Computed values

formula & space group & theory & result \\
\hline
rhombohedral Tl6MgO4 & No. 146 & r²SCAN+rVV10 & cell volume V (hexagonal axes, 33 atoms) 691.7 Å³ \\
trigonal CdAs2O6 & No. 162 & PET-OMat-S (machine-learned potential) & conventional cell volume (9 atoms) 104.7 Å³; volume per atom 11.64 Å³ \\